Simulation summary

Hf3Al5 (Pmmm) by r2SCAN -> elastic constant C11 198 GPa, elastic constant C12 74.5 GPa, elastic constant C13 79.4 GPa, elastic constant C22 195 GPa, elastic constant C23 58.6 GPa, elastic constant C33 207 GPa
Ti2NiPt (Pmmn) by r2SCAN -> elastic constant C44 90.1 GPa, elastic constant C55 11.5 GPa, elastic constant C66 105 GPa